PET-MAD-S 1.6 (machine-learned potential) predicts that Pd2La3Ge2 in Immm has a volume of the unit cell of 355.4 Å³ and a number of formula units Z of 2.

DFT (r2SCAN) gives In2Na2SiS6 in Cc a cell volume V of 1111 Å³, a number of formula units Z of 4 and a volume per atom of 25.26 Å³.